Simulation summary

r2SCAN+U run on monoclinic K2LiMnO4 in C2/m finished: m_e* at 3° from a = 3.9 m_0, electron effective mass m_e* along the b direction = 7.9 m_0, conduction-band effective mass at 3° from the normal to the (001) plane = 30 m_0
r2SCAN+rVV10 run on CaSn3Te4 in I4/mmm finished: occupied Te 5p band center relative to the valence band maximum = -3.06 eV